SnLiN (P6_3mc) was studied in HSE06 hybrid DFT, where its computed direct gap Eg,dir equals 2.391 eV.